First-principles data

- Ruddlesden-Popper Sr2HfO4 (I4/mmm), O vacancy, site 4e at 0 0 0.16: r2SCAN with HSE06 band edges (remark: further charges may be stable; The perfect crystal gains by a distortion that a defect or a carrier set off in another calculation, so it is probably unstable at 0 K, and these numbers are for the undistorted form) number of singly occupied orbitals in the +2 charge state 0.00, number of singly occupied orbitals in the +1 charge state 1, number of singly occupied orbitals in the 0 charge state 0.00
- Nd(IO3)3 (P21/c, #14), O vacancy, at (0.33, 0.59, 0.88) on a 4e lattice site: r2SCAN with HSE06 band edges (remark: further charges may be stable) number of singly occupied orbitals in the +2 charge state 0.00, number of singly occupied orbitals in the +1 charge state 1, number of singly occupied orbitals in the 0 charge state 0.00
- Mg2ZnS3 (Cc), Eu on Zn's site: r2SCAN with HSE06 band edges number of singly occupied orbitals in the +1 charge state 6, number of singly occupied orbitals in the 0 charge state 7
- CaTiTeO6 (P312, #149), Sb substitutional on Te: r2SCAN with HSE06 band edges (remark: further charges may be stable) number of singly occupied orbitals in the 0 charge state 1, number of singly occupied orbitals in the -1 charge state 0.00
- K2GeAs2 (Ibam, #72), K vacancy: r2SCAN+rVV10 with HSE06 band edges (remark: further charges may be stable) number of singly occupied orbitals in the 0 charge state 1, number of singly occupied orbitals in the -1 charge state 0.00
- Ca2AgBiS4 (Fmm2), Li on Ca's site: r2SCAN with HSE06 band edges (remark: further charges may be stable) number of singly occupied orbitals in the 0 charge state 1, number of singly occupied orbitals in the -1 charge state 0.00
- Li4WO5 (P-1, #2), F substitutional on O, lattice site 2i, frac. coords [0.28, 0.01, 0.25]: r2SCAN with HSE06 band edges (remark: further charges may be stable) number of singly occupied orbitals in the +1 charge state 0.00, number of singly occupied orbitals in the 0 charge state 1, number of singly occupied orbitals in the -1 charge state 0.00
- Sc3GaO6 (R-3, #148), Ga-on-Sc antisite defect: r2SCAN with HSE06 band edges (remark: further charges may be stable) number of singly occupied orbitals in the +2 charge state 0.00, number of singly occupied orbitals in the +1 charge state 1, number of singly occupied orbitals in the 0 charge state 0.00
- AgMg2InSe4 (Cm), Ni on Mg's site, site 2a at 0.23 0 0.58: r2SCAN+rVV10 with HSE06 band edges (remark: further charges may be stable) number of singly occupied orbitals in the 0 charge state 2
- Dy2OS2 (Pnma), F on O's site: r2SCAN with HSE06 band edges (remark: further charges may be stable) number of singly occupied orbitals in the +1 charge state 0.00, number of singly occupied orbitals in the 0 charge state 1
- CaTi2O5 (Pbam, #55), Ca-on-Ti antisite defect, site multiplicity 4, Wyckoff letter h, frac. coords 0.12 0.64 0.5: r2SCAN with HSE06 band edges number of singly occupied orbitals in the +4 charge state 2, number of singly occupied orbitals in the +3 charge state 1, number of singly occupied orbitals in the -1 charge state 1, number of singly occupied orbitals in the -2 charge state 0.00
- Ga5As3Se3 (Pmm2, #25), Cr substitutional on Ga, Wyckoff site 2g, x = 0, y = 0.34, z = 0.01: r2SCAN+rVV10 with HSE06 band edges number of singly occupied orbitals in the +1 charge state 2, number of singly occupied orbitals in the 0 charge state 3, number of singly occupied orbitals in the -1 charge state 4